Computed values

formula & theory & remark & result \\
\hline
HfSi$_{2}$ on top of Si(001), with S segregation & r2SCAN with HSE06 band edges & this method failed its lab check & electron barrier height 0.36 eV; hole barrier height 0.76 eV \\
PtAl$_{2}$ on top of GaAs(001) & r2SCAN with HSE06 band edges & this method failed its lab check & electron barrier height 0.86 eV; hole barrier height 0.37 eV \\
film of Ti(0001) on BN(0001) (layered boron nitride structure) & r2SCAN+rVV10 with HSE06 band edges & - & electron barrier height 2.50 eV \\
WSi$_{2}$ on top of CdS(000-1) & r2SCAN with HSE06 band edges & this method failed a lab check: a barrier's change between two contacts on one III–V crystal; this method failed a lab check: a barrier's change between two nitrides or other such compounds on Si or Ge & electron barrier height 0.274 eV; hole barrier height 1.89 eV \\
film of BaMoO$_{3}$(100) on Cu$_{2}$CdSiTe$_{4}$(001) & r2SCAN+rVV10 with HSE06 band edges & this method failed a lab check: a barrier's change between two metals on one substrate & electron barrier height 0.381 eV; hole barrier height 0.758 eV \\
film of Ru(10-10) on La$_{2}$Si$_{2}$O$_{7}$(001) & r2SCAN+rVV10 with HSE06 band edges & this method failed a lab check: a barrier's change between two metals on one substrate & electron barrier height 3.49 eV; hole barrier height 3.46 eV \\
film of W(110) on YF$_{3}$(111) (β-YF3 structure) & r2SCAN+rVV10 with HSE06 band edges & - & electron barrier height 3.70 eV \\
film of hexagonal C(0001) on ZnPtF$_{6}$(12-32) & r2SCAN+rVV10 with HSE06 band edges & this method failed a lab check: a barrier's change between two metals on one substrate & electron barrier height 0.612 eV; hole barrier height 3.66 eV \\
Nb3In on ZnTe(001) & r2SCAN with HSE06 band edges & this method failed its lab check & electron barrier height 1.25 eV; hole barrier height 0.71 eV \\
amorphous AlNbO$_{4}$/InAs stack & r2SCAN with hybrid band edges & a learned potential made the glass; this method failed its lab check & conduction-edge offset (AlNbO$_{4}$ relative to InAs) 2.671 eV; valence-edge offset (barrier for holes) 2.96 eV \\
film of Ag$_{3}$Sn(100) on FeSi$_{2}$(110) & r2SCAN+rVV10 with HSE06 band edges & this method failed a lab check: a barrier's change between two metals on one substrate & electron barrier height 1.06 eV; hole barrier height 0.56 eV \\
film of ZrW$_{2}$(111) on rhombohedral MoS$_{2}$(0001) & r2SCAN+rVV10 with HSE06 band edges & this method failed a lab check: a barrier's change between two metals on one substrate & electron barrier height 0.70 eV; hole barrier height 0.71 eV \\